Computed values

[r2SCAN+U] rhombohedral LiFe₃O₆ in #146: unit cell volume (hexagonal axes, 30 atoms) = 291.0 Å³, volume per atom = 9.700 Å³